Computed values

r²SCAN gives CaSiF6 (calcium fluosilicate) (P-31c) a volume of the unit cell (16 atoms) of 206.7 Å³.

PET-MAD-S 1.6 (machine-learned potential) gives LiRh2Si (Immm) a cell volume V (Z = 2) of 94.51 Å³.